Computed values

Formula	Space group	System	Theory	Remark	Defect formation energy at mid-gap [eV]
cubic caesium potassium antimonide	-	hydrogen interstitial defect (H_i), in the growth that favours it most	r2SCAN+rVV10 with HSE06 band edges	further charges may be stable	1.37
TlBiS2	R-3m	N on S's site, in the growth that favours it most	r2SCAN+rVV10 with HSE06 band edges	-	2.75
Hf3Ni4Bi4	No. 121	tellurium on the bismuth site (Te_Bi), site 4c at 0 0.5 0, in the growth that favours it most	r2SCAN with HSE06 band edges	further charges may be stable	0.26
wurtzite ZnO	P63mc, No. 186	boron at the zinc position, at the allowed chemical potentials that minimize its formation energy	r2SCAN with HSE06 band edges	further charges may be stable	-0.25